Within r2SCAN+rVV10 with HSE06 band edges, Pm-3m BaZrO3(100) with a P63/mmc BN(0001) overlayer is found to have a valence offset (film less substrate) of -0.51 eV and a conduction offset (film less substrate) of 0.33 eV.